compound & symmetry & theory & result \\
\hline
Ni12VZn3 & P4/mmm & r2SCAN & field gradient Vzz (V) 0.37 ×10²¹ V/m²; field gradient's asymmetry (V) 0.00; quadrupole coupling size (V) 0.462 MHz; highest NQR line (V) 0.099 MHz \\
Mn3Pd4Sn & I4/mmm & r2SCAN & field gradient Vzz (Pd) -3.62 ×10²¹ V/m²; field gradient's asymmetry (Pd) 0.85; quadrupole coupling size (Pd) 57.8 MHz; highest NQR line (Pd) 15.7 MHz; field gradient Vzz (Sn) 0.39 ×10²¹ V/m²; field gradient's asymmetry (Sn) 0.00 \\
Cl5LiPuTl & C2/c & r²SCAN+U & field gradient Vzz (Li) 0.031 ×10²¹ V/m²; field gradient's asymmetry (Li) 0.46; quadrupole coupling size (Li) 0.030 MHz; highest NQR line (Li) 0.016 MHz; field gradient Vzz (Tl) 13.6 ×10²¹ V/m²; field gradient's asymmetry (Tl) 0.17 \\
N4Sc2TaTi & P2/m & r2SCAN & field gradient Vzz (Ti) -1.01 ×10²¹ V/m²; field gradient's asymmetry (Ti) 0.45; quadrupole coupling size (Ti) 6.00 MHz; highest NQR line (Ti) 1.26 MHz; field gradient Vzz (Ta) 3.82 ×10²¹ V/m²; field gradient's asymmetry (Ta) 0.89 \\
Ba2NbO6Sr & C2/m & r2SCAN & field gradient Vzz (Ba) -5.00 ×10²¹ V/m²; field gradient's asymmetry (Ba) 0.92; quadrupole coupling size (Ba) 28.5 MHz; highest NQR line (Ba) 16.2 MHz; field gradient Vzz (Sr) -3.86 ×10²¹ V/m²; field gradient's asymmetry (Sr) 0.04 \\
Au3Cl4Cs8F & R-3m & r²SCAN+rVV10 & field gradient Vzz (F) 0.158 ×10²¹ V/m² \\
NiPd3Ti3 & C2/m & r2SCAN & field gradient Vzz (Ni) 4.97 ×10²¹ V/m²; field gradient's asymmetry (Ni) 0.86; quadrupole coupling size (Ni) 19.5 MHz; highest NQR line (Ni) 10.9 MHz \\
AgBiSe4Sn2 & P2/m & r²SCAN+rVV10 & field gradient Vzz (Ag) -0.40 ×10²¹ V/m²; field gradient's asymmetry (Ag) 0.98; field gradient Vzz (Bi) -8.07 ×10²¹ V/m²; field gradient's asymmetry (Bi) 0.29; quadrupole coupling size (Bi) 82.3 MHz; highest NQR line (Bi) 13.6 MHz \\
In2Pd3Sc & P4/mmm & r2SCAN & field gradient Vzz (Sc) 1.63 ×10²¹ V/m²; field gradient's asymmetry (Sc) 0.00; quadrupole coupling size (Sc) 8.67 MHz; highest NQR line (Sc) 1.86 MHz; field gradient Vzz (In) -3.77 ×10²¹ V/m²; field gradient's asymmetry (In) 0.00 \\
IrLa8PtRh2 & P2/m & r2SCAN & field gradient Vzz (Rh) -9.09 ×10²¹ V/m²; field gradient's asymmetry (Rh) 0.75 \\
Cr2FeNaO8 & C2/m & r²SCAN+U & field gradient Vzz (Na) 0.66 ×10²¹ V/m²; field gradient's asymmetry (Na) 0.89; quadrupole coupling size (Na) 1.67 MHz; highest NQR line (Na) 0.938 MHz; field gradient Vzz (Fe) 0.37 ×10²¹ V/m²; field gradient's asymmetry (Fe) 1 \\
PrAlGe & I41md & r2SCAN & field gradient Vzz (Al) -0.49 ×10²¹ V/m²; field gradient's asymmetry (Al) 0.55; quadrupole coupling size (Al) 1.74 MHz; highest NQR line (Al) 0.495 MHz; field gradient Vzz (Ge) -2.64 ×10²¹ V/m²; field gradient's asymmetry (Ge) 0.67 \\